Within HSE06 hybrid DFT, Cs2AlHF4 (space group P4/mmm) is found to have a calculated band gap of 5.57 eV.
Within PBE0, NaO10Te4Y (space group P42/nbc, #133) (r2SCAN-optimized structure) is found to have a calculated band gap of 5.23 eV.
Within WC, ordered Hf0.5Zr0.5C (space group P3m1, #156) is found to have a calculated band gap of 0.00 eV.
Within GW (G0W0 from r2SCAN), alpha-barium pentafluoroaluminate is found to have a calculated band gap of 12.50 eV.
Within HSE06 hybrid DFT, AgF5Rb2 (space group P4/mmm, #123) (remark: doubtful) is found to have a calculated band gap of 1.63 eV.
Within r2SCAN+U, CsF4KMn (space group I4mm, #107) is found to have a calculated band gap of 3.95 eV.
Bi5InSr2 (space group Cmmm, #65) (+4.5% shear deformation between [100] and [010]) was studied in DFT (PBEsol), where its calculated band gap equals 0.00 eV.
Au2LaP2Sr (space group P-3m1, #164) was studied in HSE06 hybrid DFT, where its calculated band gap equals 0.00 eV.